With r²SCAN, we obtain for Fe7Co2 [P-3m1, no. 164] a formation energy of -0.11 eV per atom.